| Crystal | Symmetry | Method | Result |
|---|---|---|---|
| Zr2TaC2N | P-3m1 | PBEsol | c33 493.1 GPa; c44 218.7 GPa; ħω_p (directional average) 5.870 eV; intraband plasma energy for polarisation parallel to the basal plane 6.205 eV; Drude plasma energy ħω_p along the c axis 5.135 eV; ⟨ρλ⟩ (orientational average) 10.92 10⁻¹⁶ Ω m² |
| ordered AlP0.5Sb0.5 | P-4m2 | PBEsol | c33 100.1 GPa; c44 45.11 GPa; Poisson's ratio from the Hill-averaged bulk and shear moduli 0.273; estimated Vickers hardness (empirical correlation) 5.434 GPa; longitudinal wave velocity of the polycrystalline aggregate 5.734 km s⁻¹; polycrystalline shear wave velocity 3.202 km s⁻¹ |
| W5Ti3 | R32 | r2SCAN | c33 271.8 GPa; c44 65.31 GPa; Poisson's ratio from the Hill-averaged bulk and shear moduli 0.408; longitudinal wave velocity of the polycrystalline aggregate 4.598 km s⁻¹; polycrystalline shear wave velocity 1.812 km s⁻¹; Debye temperature (elastic) 241.8 K |
| ordered Sc0.5In0.5N | P3m1 | PBE | c33 163.0 GPa; c44 47.74 GPa; Poisson's ratio from the Hill-averaged bulk and shear moduli 0.335; longitudinal wave velocity of the polycrystalline aggregate 6.175 km s⁻¹; polycrystalline shear wave velocity 3.073 km s⁻¹; Debye temperature (elastic) 414.5 K |